Within MACE-MPA-0 (machine-learned potential), CuAu-I-type GaAs$_{0.5}$Sb$_{0.5}$ is found to have a unit cell volume (4 atoms) of 106.9 Å³ and a volume per atom of 26.72 Å³. Within BEEF-vdW, LuGa$_{3}$ (P6$_{3}$/mmc) is found to have a unit cell volume (8 atoms) of 153.2 Å³ and a volume per atom of 19.15 Å³. La2Ti2GeO9 (C2/m) was studied in r²SCAN+D3(BJ)-ATM, where its unit cell volume (Z = 4) equals 713.6 Å³. Within DFT-r2SCAN, Sc$_{2}$PdGa$_{9}$ (P4/mmm) is found to have a unit cell volume of 198.6 Å³, a number of formula units Z of 1 and a volume per atom of 16.55 Å³. Within DFT-HSE06, CdZn$_{2}$Se$_{2}$Te (P3m1) is found to have a unit cell volume of 161.7 Å³ and a number of atoms in the cell of 6. LiTaIr$_{3}$ (R$\bar{3}$m) was studied in DFT-r2SCAN, where its unit cell volume (hexagonal axes, 60 atoms) equals 890.4 Å³. Within PET-MAD-S 1.6 (machine-learned potential), Cd$_{2}$HfZrN$_{4}$ (P2/m) is found to have a unit cell volume of 100.9 Å³ and a number of formula units Z of 1. Within DFT-PBEsol, TaGaSeCl$_{4}$ (C2) is found to have a unit cell volume (14 atoms) of 362.6 Å³. Within DFT-r2SCAN, W4Fe2Ge (Cmmm) is found to have a unit cell volume of 197.7 Å³, a number of atoms in the cell of 14 and a volume per atom of 14.12 Å³. Within r²SCAN+U, CaCrO$_{3}$ (P4/mbm) is found to have a unit cell volume of 105.1 Å³ and a number of atoms in the cell of 10. Within DFT-PBEsol, MoS$_{2}$ (P4$_{2}$/mnm) is found to have a unit cell volume of 107.6 Å³, a number of formula units Z of 2 and a volume per atom of 17.93 Å³. KNbO$_{3}$ (P4mm) was studied in DFT-r2SCAN, where its unit cell volume (Z = 1) equals 64.89 Å³ and its volume per atom equals 12.98 Å³. LaCuBiSb (P4/nmm) was studied in DFT-r2SCAN, where its unit cell volume equals 208.4 Å³ and its number of formula units Z equals 2. Within r²SCAN+rVV10, C24H24FeN6O2Se2 (P-1) is found to have a unit cell volume of 609.5 Å³ and a number of formula units Z of 1. B2 FeCo was studied in OFR2, where its unit cell volume equals 22.26 Å³ and its number of atoms in the cell equals 2. LiSb(BO3)2 (P63/m) was studied in DFT-PBEsol, where its unit cell volume equals 202.2 Å³ and its number of atoms in the cell equals 20.